crystal  symmetry  system  theory  remark  result
Cu2CdSiSSe3  Cm  -1.6% uniaxial strain along [100]  r²SCAN  -  lowest optical phonon at the zone centre (negative if imaginary) 49.27 cm⁻¹
CaH2P2O7  C2/c  at 600 K  r²SCAN  -  frequency below which heat is carried in 100 nm grains (50%) 58 cm-1
MgZnO2  Pna2_1  valence-band holes  r2SCAN+SOC  -  highest power factor over relaxation time (300 K) 18 ×10¹⁰ W/(m K² s); highest power factor over relaxation time (600 K) 33 ×10¹⁰ W/(m K² s); highest power factor over relaxation time (900 K) 37 ×10¹⁰ W/(m K² s)
Rb3TlSb2  Ibam  -  r2SCAN+rVV10  -  electrons per atom (filled shells, Rb 4p) 6.0; band centre from the valence band top (filled shells, Rb 4p) -12.04 eV; electrons per atom (filled shells, Tl 6s) 1.4; band centre from the valence band top (filled shells, Tl 6s) -6.08 eV; electrons per atom (filled shells, Tl 6p) 1.9; electrons per atom (filled shells, Sb 5s) 1.7
V12GaGe3  Pmmm  -  r²SCAN  -  mean Bader charge (V) 0.45 e; mean Bader charge (Ga) -1.17 e; mean Bader charge (Ge) -1.41 e
HfTiO4  P1  conduction electrons  HSE06+SOC  The electrons are so heavy that they may hop rather than move in bands, which the calculation assumes  Seebeck coefficient at 300 K (doping 1e+18 per cm³) -718 μV/K; Seebeck coefficient at 300 K (doping 1e+19 per cm³) -520 μV/K; Seebeck coefficient at 300 K (doping 1e+20 per cm³) -321 μV/K; Seebeck coefficient at 300 K (doping 1e+21 per cm³) -120 μV/K
Li3NbO4  P2/c  titanium atom occupying a niobium lattice site  r2SCAN with HSE06 band edges  further charges may be stable  unpaired electrons (charge +1) 0.00; unpaired electrons (charge 0) 1; unpaired electrons (charge -1) 0.00
Ca2ZrS4  Pbam  -  r²SCAN  -  vibrational free energy (50 K) 37 meV/atom; vibrational free energy (100 K) 34 meV/atom; vibrational free energy (200 K) 19 meV/atom; vibrational free energy (298 K) -7 meV/atom; vibrational free energy (600 K) -128 meV/atom; vibrational free energy (1000 K) -347 meV/atom
TiNb3  P4/mmm  -  r²SCAN  -  resistivity times mean free path along worst axis 6.49 ×10⁻¹⁶ Ω m²
Ni5P2  Ibam  -  r²SCAN  -  states at the Fermi level 0.52 per eV per atom
huntite-type HoAl3(BO3)4  -  magnesium atom occupying an aluminum lattice site  r2SCAN with HSE06 band edges  further charges may be stable  zero phonon line (electron capture at charge 0) 5.78 eV; relaxation energy (electron capture at charge 0) 1.42 eV; mean phonon energy (electron capture at charge 0) 101 meV; lower bound on the Huang Rhys factor (electron capture at charge 0) 14.1; classical barrier to nonradiative capture (electron capture at charge 0) 3.36 eV; emission peak if radiative (electron capture at charge 0) 4.36 eV
Sc3Pd4Ga  P4/mmm  -  r²SCAN  -  quadrupole coupling size (Ga) 4.70 MHz; highest NQR line (Ga) 2.35 MHz
MgIn2Ga2  P4/mbm  -  r²SCAN  -  width of hyperbolic range 0.00 eV; mean interband ε2 from 800 to 2500 nm 72
Cd2SeTe  P-4m2  -  SCAN  -  computed band gap 0.80 eV
Li2Ag2TiS4  I-42m  -  r²SCAN  -  mean on site force constant (Li) 31 N/m; mean on site force constant (Ag) 61 N/m; mean on site force constant (Ti) 293 N/m; mean on site force constant (S) 127 N/m
scheelite-type KIO4  -  fluorine atom occupying an oxygen lattice site  r2SCAN with HSE06 band edges  -  transition level above valence band (+1/0) 2.38 eV; transition level below conduction band (+1/0) 2.06 eV; transition level above valence band (0/-1) 2.66 eV; transition level below conduction band (0/-1) 1.77 eV
NaCdSb  Pnma  (100) surface, ending in Na over Cd, from the bulk band edges  r2SCAN+rVV10  -  surface ionization energy 2.92 eV
Ni2Si(P2O7)2  C2/c  -  HSE06  -  sizes of the largest moments within atomic spheres (Ni) 1.74 μB
BaCaMgSbP  Cmc2_1  phosphorus-site vacancy  r2SCAN+rVV10 with HSE06 band edges  -  zero phonon line (hole capture at charge 0) 1.06 eV; relaxation energy (hole capture at charge 0) 0.22 eV; mean phonon energy (hole capture at charge 0) 25 meV; lower bound on the Huang Rhys factor (hole capture at charge 0) 8.6; classical barrier to nonradiative capture (hole capture at charge 0) 0.83 eV; emission peak if radiative (hole capture at charge 0) 0.85 eV
La2GeI2  P-3m1  at 300 K  r2SCAN+rVV10  -  lattice thermal conductivity 3.4 W/(m K); isotopically pure lattice thermal conductivity 3.4 W/(m K); lattice thermal conductivity in 100 nm grains 2.3 W/(m K); lattice thermal diffusivity 3.1 mm²/s; isochoric heat capacity 1.08 MJ/(m³ K); heat capacity weighted anharmonic linewidth percent of frequency 1.2
cubic FeNi3(110)/monoclinic Cu2SiS3(010) junction  -  -  r2SCAN+rVV10  this method failed a lab check: work of separation  work of separation 2.50 J/m²
BaCaTe4  P4/nbm  -  r2SCAN+rVV10  -  bulk modulus 37 GPa
Ta4Ni5Sn5  I-4  -  HSE06  -  computed least direct gap 0.97 eV; computed band gap with spin-orbit coupling 0.61 eV; computed least direct gap with spin-orbit coupling 0.94 eV
Ca4Zn2In  R-3m  -  r²SCAN  -  interband ε2 (0.5 eV) 63; interband ε2 (0.75 eV) 52; interband ε2 (1 eV) 50; interband ε2 (1.25 eV) 24; interband ε2 (1.5 eV) 17; interband ε2 (2 eV) 7.8